Task: estimate the DFT-r2SCAN result for AuZn₂ (space group Pnma).
Answer: unit cell volume 185.6 Å³ and number of formula units Z 4

Task: estimate the DFT-PBEsol result for Al₄P₃N (space group P4̄3m).
Answer: unit cell volume 139.0 Å³, number of atoms in the cell 8 and volume per atom 17.37 Å³